BaAgW2O8 (#2) by r2SCAN shifted to the HSE06 gap → onset of direct absorption at 10 per μm 1.91 eV, efficiency of an ideal solar cell 0.5 μm thick by direct absorption 17.2 %
KY3F10 (Fm-3m) by r2SCAN shifted to the HSE06 gap → onset of direct absorption at 10 per μm 9.73 eV, direct absorption at 589 nm 0.00 per μm, efficiency of an ideal solar cell 0.5 μm thick by direct absorption 0.0 %